lanthanum monochloride (space group P6$_{3}$/mmc) was studied in r2SCAN+rVV10, where its cell volume V equals 100.1 Å³ and its number of atoms in the cell equals 4.
Ra$_{4}$SrH$_{10}$ (space group R$\bar{3}$m) was studied in r2SCAN, where its volume of the unit cell (hexagonal axes) equals 994.0 Å³ and its number of atoms in the cell equals 45.
NaCaCl$_{3}$ (space group R$\bar{3}$) was studied in r2SCAN+rVV10, where its volume of the unit cell (hexagonal axes) equals 775.8 Å³ and its number of atoms in the cell equals 30.
Within PBEsol, CuNiO$_{2}$ (space group C2/m) is found to have a cell volume V (8 atoms) of 74.29 Å³.
strontium orthovanadate (space group C2/m) was studied in MACE-MPA-0 (machine-learned potential), where its volume of the conventional unit cell (Z = 2) equals 382.3 Å³ and its volume per atom equals 14.70 Å³.
Nb4Co2Ag (space group Cmmm) was studied in HSE06, where its unit cell volume equals 214.5 Å³ and its number of formula units Z equals 2.
Rb2AgTaSe4 (space group Fddd) was studied in r2SCAN+rVV10, where its unit cell volume equals 2028 Å³ and its number of atoms in the cell equals 64.
Within r2SCAN+SOC, BaCa$_{4}$Zn (space group P4/mmm) is found to have a unit cell volume (6 atoms) of 236.8 Å³ and a volume per atom of 39.47 Å³.
SrSiF6 (space group R-3) was studied in LDA, where its volume of the conventional unit cell (hexagonal axes, Z = 3) equals 305.9 Å³ and its volume per atom equals 12.75 Å³.
MgScS$_{2}$ (space group R$\bar{3}$m) was studied in r2SCAN+rVV10, where its volume of the conventional unit cell (hexagonal axes) equals 210.3 Å³ and its number of formula units Z equals 3.
Within PET-OMat-S (machine-learned potential), InBiSb (space group P6$_{3}$/mmc) is found to have a unit cell volume of 183.3 Å³, a number of formula units Z of 2 and a volume per atom of 30.55 Å³.
Within revPBE+D3, magnesium ferrite (space group Imma) (remark: D3 may have made this false) is found to have a unit cell volume of 291.2 Å³ and a number of formula units Z of 4.
Within r2SCAN+D3(BJ), Be6S5O (space group P31m) is found to have a unit cell volume of 152.9 Å³ and a number of atoms in the cell of 12.
Within r2SCAN, Ba$_{2}$CaH$_{6}$ (space group P$\bar{3}$m1) is found to have a cell volume V (9 atoms) of 145.4 Å³.
Ta$_{2}$Se$_{5}$ (space group Cmmm) was studied in r2SCAN, where its cell volume equals 397.5 Å³ and its number of formula units Z equals 2.
Within r2SCAN, PuOs$_{2}$Sn$_{2}$ (space group I4/mmm) is found to have a unit cell volume of 216.6 Å³, a number of formula units Z of 2 and a volume per atom of 21.66 Å³.
Within r2SCAN, V$_{5}$Cu$_{4}$ (space group I4/mmm) is found to have a unit cell volume (Z = 2) of 229.3 Å³.
Sc₃TlN (space group Pm3̄m, cubic) was studied in PBE, where its volume of the unit cell equals 89.09 Å³ and its number of formula units Z equals 1.
C$_{11}$H$_{7}$N (space group P2$_{1}$) was studied in rVV10, where its unit cell volume equals 374.1 Å³ and its number of formula units Z equals 2.
Within LDA, Ir$_{2}$SnGeTe$_{8}$ (space group P$\bar{1}$) is found to have a unit cell volume of 310.5 Å³, a number of formula units Z of 1 and a volume per atom of 25.88 Å³.
Within r2SCAN, SrZn$_{2}$P$_{2}$ (space group P$\bar{3}$m1) is found to have a volume of the conventional unit cell of 102.3 Å³, a number of formula units Z of 1 and a volume per atom of 20.47 Å³.
Rb2S3 (space group Cmc21) was studied in r2SCAN+rVV10, where its conventional cell volume (Z = 4) equals 589.4 Å³.
Within HSE06, CaPt$_{2}$SnO$_{6}$ (space group P2/m) is found to have a volume of the unit cell of 121.5 Å³, a number of atoms in the cell of 10 and a volume per atom of 12.15 Å³.
Within r2SCAN+U, Li$_{3}$MnSiO$_{4}$(CO$_{3}$) (space group P2$_{1}$/m) is found to have a unit-cell volume (Z = 2) of 260.3 Å³.
Within r2SCAN+rVV10, Sc$_{3}$Hf$_{2}$Ti$_{2}$Ge$_{2}$N$_{10}$ (space group P$\bar{3}$m1) is found to have a conventional cell volume of 210.9 Å³, a number of formula units Z of 1 and a volume per atom of 11.10 Å³.
CaCu$_{2}$Si (space group Cmcm) was studied in r2SCAN, where its cell volume V equals 280.6 Å³ and its number of formula units Z equals 4.
C$_{12}$H$_{10}$CuN$_{6}$S$_{2}$ (space group C2/c) was studied in r2SCAN+rVV10, where its cell volume equals 1327 Å³, its number of atoms in the cell equals 124 and its volume per atom equals 10.70 Å³.
Within rVV10, In$_{2}$Ga$_{2}$S$_{3}$Se (space group R3m) is found to have a unit cell volume (hexagonal axes, 24 atoms) of 617.8 Å³.
In$_{2}$GaAl$_{2}$N$_{5}$ (space group R3m) was studied in PET-OMAD-S+D3(BJ) (machine-learned potential), where its cell volume V (hexagonal axes) equals 371.1 Å³ and its number of formula units Z equals 3.
Within r2SCAN+SOC, Cu$_{3}$BiS$_{4}$ (space group I$\bar{4}$2m) is found to have a unit cell volume (Z = 2) of 323.2 Å³ and a volume per atom of 20.20 Å³.
Within r2SCAN, V$_{6}$NiRh$_{5}$ (space group Immm) is found to have a cell volume V (24 atoms) of 317.3 Å³ and a volume per atom of 13.22 Å³.
indium monotelluride (space group Fm$\bar{3}$m) was studied in PBE+D3(BJ), where its conventional cell volume (8 atoms) equals 239.1 Å³.